Simulation summary

* CaRuNiO6 (P312, trigonal): LDA+U magnetic moment 0.22 μB per atom